DFT results

When the (112) surface of TiCo2B4 in Immm is calculated with r²SCAN, the non-dissociative H₂O adsorption energy with the r2SCAN functional is -0.88 eV.

We ran r²SCAN on Ga₂Ba₅Sb in I4/mcm and found that its C11 is 42.2 GPa, its C12 is 16.2 GPa, its C13 is 16.9 GPa, its C33 is 29.1 GPa, its C44 is 16.6 GPa and its C66 is 17.7 GPa.